DFT results

compound  space group  functional  remark  result
Ca6Sr  R-3, #148  r²SCAN  -  unit cell volume (hexagonal axes, Z = 3) 941.4 Å³
Pb3ZnSe2Te2  Cmmm, #65  PBEsol  -  volume of the conventional unit cell 455.3 Å³; number of formula units Z 2
Ge2NPO  Cc, #9  PBEsol  -  conventional cell volume 327.6 Å³; number of atoms in the cell 20; volume per atom 16.38 Å³
Al6Ni2WNb3  R3m, #160  r²SCAN  -  unit cell volume (hexagonal axes, Z = 3) 521.7 Å³
VTi2O5  Cmcm, #63  r2SCAN+U  -  volume of the unit cell (Z = 4) 370.9 Å³; volume per atom 11.59 Å³
Fe2B3O8H  Fmm2, #42  r2SCAN+U  -  volume of the unit cell 870.2 Å³; number of formula units Z 8
Si2SeS  P2_1/m, #11  r2SCAN+rVV10  -  volume of the conventional unit cell 162.8 Å³; number of formula units Z 2
PdPt3S4  P42/m  r2SCAN+rVV10  -  volume of the unit cell 274.1 Å³; number of formula units Z 2; volume per atom 17.13 Å³
MgZnC2N4  I212121  PBEsol  -  conventional cell volume (32 atoms) 430.8 Å³; volume per atom 13.46 Å³
CaBe2Ge2-type Ir2PrSi2  -  r²SCAN  -  unit cell volume (10 atoms) 173.0 Å³
AlSc2Rb3Sb3H3  R3, #146  r2SCAN+D3(BJ)-ATM  -  volume of the unit cell (hexagonal axes) 1053 Å³; number of atoms in the cell 36
AuLaCa2Ba  P4/mmm, #123  r²SCAN  -  unit cell volume 207.8 Å³; number of formula units Z 1
Co2Cu  I4/mmm  PBE  -  unit cell volume 67.79 Å³; number of atoms in the cell 6
sillenite-type TiBi12O20  -  HSEsol  -  cell volume 1030 Å³; number of atoms in the cell 66
Ag2MnGeS4  I-4  PET-OMat-S (machine-learned potential)  -  unit cell volume 357.5 Å³; number of atoms in the cell 16; volume per atom 22.35 Å³
PuSn3  Pm-3m  PBEsol  not the ground state  unit cell volume (Z = 1) 96.79 Å³
Co2Nb  P6_3/mmc, #194  r²SCAN  doubtful  conventional cell volume (12 atoms) 157.1 Å³
CuPtTeS  I-4m2, #119  r²SCAN  -  volume of the unit cell 292.3 Å³; number of atoms in the cell 16
TaScO4  I4_1/a, #88  PBE  -  conventional cell volume 269.1 Å³; number of formula units Z 4
Cu8Rh  I4/mmm, #139  r2SCAN+D3(BJ)-ATM  -  unit cell volume (Z = 2) 209.6 Å³; volume per atom 11.64 Å³
K2AlH5  P4/mmm  N12  -  volume of the unit cell (Z = 1) 120.9 Å³
GaRhTh  P-62m, #189  r²SCAN  -  unit-cell volume 182.8 Å³; number of atoms in the cell 9
SiClF3  R3m  r2SCAN+rVV10  -  unit cell volume (hexagonal axes) 291.8 Å³; number of atoms in the cell 15
Mo10Si6C  P-31m, #162  r²SCAN  -  cell volume V 234.0 Å³; number of atoms in the cell 17; volume per atom 13.77 Å³